Calculated properties

crystal; space group; theory; result
stannite Cu2ZnGeS4; I-42m; PBEsol; "conventional cell volume (Z = 2) 291.2 Å³; volume per atom 18.20 Å³"
Li2TeI6; R-3; rVV10; "conventional cell volume (hexagonal axes) 943.2 Å³; number of formula units Z 3; volume per atom 34.93 Å³"
tetragonal Lu2Pt10AsP; I4/mmm; PBEsol; "conventional cell volume 450.8 Å³; number of formula units Z 2"
tetragonal Zr2PdSi2; P4/mbm; PBEsol; conventional cell volume (10 atoms) 165.9 Å³
hexagonal Na3Bi; P63/mmc; PBEsol; "conventional cell volume 243.6 Å³; number of formula units Z 2"
NaBiS2; R-3m; LDA; "conventional cell volume (hexagonal axes) 273.5 Å³; number of formula units Z 3"
monoclinic NaB3O5; P21/c; SCAN; conventional cell volume (Z = 12) 1179 Å³
CdSeO3; Pnma; r2SCAN; "conventional cell volume 272.4 Å³; number of formula units Z 4"